Task: estimate the DFT-r2SCAN result for Nb₃C₂ in C2/m.
Answer: E_form -0.68 eV atom⁻¹

Q: What does rev-vdW-DF2 give for Nb3SeI3Br4 in P3m1?
A: The E_form is -0.83 eV atom⁻¹.

In experiments on In2O3 (Ia-3), the formation enthalpy is -221.3 kcal/mol (298 K).
Task: estimate the DFT-r2SCAN result for bixbyite In₂O₃.
Answer: E_form -1.84 eV atom⁻¹

Task: estimate the DFT-r2SCAN result for Sc₂InN in P6₃/mmc.
Answer: E_form -1.33 eV atom⁻¹

Q: What does DFT-PBEsol give for Hf3TiSe8 in P1?
A: The E_form is -1.15 eV atom⁻¹.

Task: estimate the r2SCAN+D4 result for PtIrTe₂ in R3m.
Answer: E_form -0.15 eV atom⁻¹

Task: estimate the r2SCAN+rVV10 result for Ge₂MoO₇ in P2₁/c.
Answer: E_form -1.93 eV atom⁻¹

Q: What does PBEsol+D3(BJ) give for SeP2O6F2 in P-3 (remark: doubtful: it includes the strain energy of another functional's geometry)?
A: The E_form is -1.86 eV atom⁻¹.

Task: estimate the DFT-r2SCAN result for Ca₈AuP₅ in I4̄.
Answer: E_form -1.28 eV atom⁻¹

Task: estimate the DFT-r2SCAN result for Pd₆InBi in P4/mmm.
Answer: E_form -0.39 eV atom⁻¹

Task: estimate the optB88-vdW result for NbTa₂VC₃ in R3m (remark: doubtful: it includes the strain energy of another functional's geometry).
Answer: E_form -0.61 eV atom⁻¹

Q: What does r2SCAN+U give for Mn₂TiO₆ in Cm?
A: The E_form is -2.30 eV atom⁻¹.